1. NiO2Zn (space group R-3m, #166): BLYP (remark: other calculations of this phase find no net moment) magnetic moment per formula unit 2.00 μB
2. Al2SbSe (space group R3m): r2SCAN+D4 magnetic moment per formula unit 0.00 μB
3. INO5 (space group Cm, #8): r2SCAN+rVV10 magnetic moment per formula unit 0.00 μB
4. F7LiOV2 (space group C2/m, #12): r2SCAN+U+rVV10 magnetic moment per formula unit 0.00 μB
5. MnTe2Ti (space group Pnnm, #58): r2SCAN+rVV10 magnetic moment per formula unit 0.00 μB
6. Fe5Co3Pd2 (space group C2/m): r2SCAN (remark: another spin order may be lower) magnetic moment per formula unit 21.05 μB
7. MnV (space group Cmmm, #65): r2SCAN magnetic moment per formula unit 0.00 μB
8. Zn17V6O32 (space group P-1): r2SCAN magnetic moment per formula unit 0.00 μB
9. Ca4Se5Y (space group I4/mmm, #139): r2SCAN magnetic moment per formula unit 0.00 μB
10. CaO12S3Sn (space group R3, #146): r2SCANh magnetic moment per formula unit 0.00 μB
11. As5In3O12 (space group I-43m, #217): r2SCAN+rVV10 magnetic moment per formula unit 0.00 μB
12. CoMg4Ni3Si4 (space group Pm, #6): r2SCAN magnetic moment per formula unit 0.00 μB
13. MgZr2In3 (space group Cmmm): r2SCAN magnetic moment per formula unit 0.00 μB
14. wurtzite BiGa: HSE06+D3 magnetic moment per formula unit 0.00 μB
15. FeO (space group Fm-3m, #225): revPBE (remark: other calculations of this phase find no net moment) magnetic moment per formula unit 4.00 μB
16. Hf3NbCu4 (space group P4/mmm): r2SCAN (remark: doubtful; another spin order may be lower) magnetic moment per formula unit 1.59 μB
17. BrCl5MnTl2 (space group I4mm, #107): PBEsol (remark: another spin order may be lower) magnetic moment per formula unit 3.00 μB
18. Li3PaS8U3 (space group R-3m, #166): r2SCAN magnetic moment per formula unit 10.00 μB
19. CoPtF6 (space group R-3): PBEsol+SOC magnetic moment per formula unit 2.99 μB
20. PtSr2Zn3 (space group Fmmm, #69): r2SCAN magnetic moment per formula unit 0.00 μB
21. La3Mg (space group Pm-3m, #221): r2SCAN+rVV10 magnetic moment per formula unit 0.00 μB
22. B2CLuNi2 (space group I4/mmm, #139): PBE+D3 magnetic moment per formula unit 0.00 μB
23. AgGeI3 (space group P3m1, #156): r2SCAN+rVV10 magnetic moment per formula unit 0.00 μB
24. Co5Pt2Ni (space group R3m): PBEsol (remark: another spin order may be lower) magnetic moment per formula unit 9.88 μB